- LuBiO3 (space group R3c): r²SCAN isochoric heat capacity (50 K) 27.5 J/(mol K), isochoric heat capacity (100 K) 55.0 J/(mol K), isochoric heat capacity (200 K) 89.5 J/(mol K), isochoric heat capacity (298 K) 105.0 J/(mol K), isochoric heat capacity (600 K) 119.0 J/(mol K), isochoric heat capacity (1000 K) 122.5 J/(mol K)
- Ca2TaWO6 (space group R3): r2SCAN+U isochoric heat capacity (50 K) 34 J/(mol K), isochoric heat capacity (100 K) 91 J/(mol K), isochoric heat capacity (200 K) 163 J/(mol K), isochoric heat capacity (298 K) 198 J/(mol K), isochoric heat capacity (600 K) 233 J/(mol K), isochoric heat capacity (1000 K) 243 J/(mol K)